Simulation summary

Crystal; Symmetry; Functional; Inverse range of the screening [Å⁻¹]
hexagonal In2 Se1 Te1; P-6m2; a fit to the RPA's screening (on r2SCAN's bands); 1.14